DFT results

We ran HSE06 on Cs2Cd3Se4 (space group Ibam) and found that its energy of formation is -1.00 eV/atom. When Cs2ThI4Cl2 (space group I4/mmm) is calculated with r2SCAN+rVV10, the energy of formation is -1.93 eV/atom. When RbSnF3 (space group R3m) is calculated with HSE06+D3, the energy of formation is -2.54 eV/atom. We ran r2SCAN on ScPtGa5 (space group P4/mmm) and found that its energy of formation is -0.55 eV/atom. We ran vdW-DF3-opt2 on Li(NH3)NO3 (space group P1) and found that its energy of formation is -0.76 eV/atom. We ran r2SCAN on Bi3O4F (space group P2/c) and found that its energy of formation is -1.52 eV/atom. We ran r2SCAN on LaPd3Si2 (space group P6/mmm) and found that its energy of formation is -0.76 eV/atom. When Li2CuP (space group P63/mmc) is calculated with r2SCAN, the energy of formation is -0.64 eV/atom. We ran r2SCAN on V2FeSi2 (space group P4/mbm) and found that its energy of formation is -0.42 eV/atom. When Mo2CGe (space group P63/mmc) is calculated with AM05, the energy of formation is -0.17 eV/atom. When NaNSe3 (space group R-3c) is calculated with r2SCAN (remark: doubtful: it includes the strain energy of another functional's geometry), the energy of formation is 0.19 eV/atom. When NaNbSe2 (space group P63/mmc) is calculated with PBE, the energy of formation is -1.02 eV/atom.